DFT results

At the r²SCAN level, Li6MoN4 (P42/nmc) shows a highest lattice vibrational frequency of 889 cm-1, an average phonon wavenumber of 442 cm-1, a Debye characteristic temperature from the first moment of the phonon spectrum of 848 K, a width of the widest forbidden frequency range between phonon bands of 87 cm-1, an E_ZPE of 82.2 meV/atom and a specific isochoric heat capacity c_v at T = 298 K of 0.977 J/g·K.
At the r²SCAN level, GeO2 (No. 33) shows a highest lattice vibrational frequency of 965 cm-1, a maximum longitudinal phonon frequency at the Gamma point of 965 cm-1, an average phonon wavenumber of 428 cm-1, a Debye characteristic temperature from the first moment of the phonon spectrum of 821 K, a width of the widest forbidden frequency range between phonon bands of 229 cm-1 and an E_ZPE of 79.6 meV/atom. Measurements on GeO2 (tetragonal, P42/mnm) find a Debye temperature of 870 K.